First-principles data

According to r²SCAN+rVV10, C₇H₆AgNO₂ (#33) has an electron effective mass of 9.70 m_e.